First-principles data

When CdGa4Sb4S (R3m, #160) is calculated with r2SCAN, the lattice thermal conductivity in its best direction at 300 K by the Boltzmann equation in r2SCAN is 13.78 W/(m K).